Computed values

r2SCAN+rVV10 with HSE06 band edges run on Co(10-10)/MoSe2 monolayer contact (remark: this method failed a lab check: a barrier's change between two contacts, against spectra) finished: n-SBH = 0.719 eV, p-SBH = 1.086 eV
r2SCAN with HSE06 band edges run on LaGa2 on top of 4H-SiC(000-1) (remark: this method failed its lab check) finished: n-SBH = 2.32 eV, p-SBH = 0.82 eV